crystal & space group & case & method & result \\
\hline
Ba$_{4}$Zr$_{3}$TiO$_{12}$ & P4/mmm & - & HSE06 & calculated band gap 3.37 eV \\
SrRh$_{6}$Ge$_{3}$Si & P-6m2 & - & r2SCAN & bulk modulus 184 GPa \\
ordered Ba$_{0.8}$Ca$_{0.2}$Te & R-3m & - & r2SCAN+rVV10 shifted to the HSE06 gap & refractive index at 589 nm (across c) 2.56; refractive index at 589 nm (along c) 2.57 \\
Fe5AlS8 & F-43m & (311) surface, no spin & PBEsol & surface energy 0.86 J/m² \\
Ni$_{2}$Pd$_{2}$Pt$_{5}$ & C2/m & - & r2SCAN & sizes of spin moments (with spin-orbit coupling, Ni) 1.10 μB; sizes of spin moments (with spin-orbit coupling, Pd) 0.20 μB; sizes of spin moments (with spin-orbit coupling, Pt) 0.22 μB; net spin moment (with spin-orbit coupling) 3.53 μB per formula unit \\
CsMo$_{3}$S$_{3}$ & P6$_{3}$/m & holes & HSE06+SOC & Seebeck coefficient at 900 K (doping 1e+18 per cm³) -2 μV/K; Seebeck coefficient at 900 K (doping 1e+19 per cm³) -2 μV/K; Seebeck coefficient at 900 K (doping 1e+20 per cm³) -5 μV/K \\
CoNi12Ge3 & P4/mmm & - & r2SCAN+SOC & spin magnetisation 0.37 T \\
K2Co2PdO6 & C2/m & - & r2SCAN+U & magnetic moment 0.00 μB per atom \\
HfNiRhAl & F-43m & - & r2SCAN & elastic constant (C11) 233 GPa; elastic constant (C12) 163 GPa; elastic constant (C44) 87.5 GPa \\
Rh$_{2}$Pd$_{3}$Pt$_{2}$ & C2/m & - & r2SCAN & mean spins with what they induce (Rh) 1.21 μB; mean spins with what they induce (Pt) 0.49 μB \\
Rb4O & Cmmm & spin-orbit: if heavy & r2SCAN & resistivity at 300 K of a square wire 8 nm wide in r2SCAN, with any correction for spin-orbit coupling 36.4 μΩ cm \\
K$_{2}$TlCu$_{2}$Cl$_{6}$ & P-1 & - & r2SCAN+rVV10 & calculated band gap 0.00 eV \\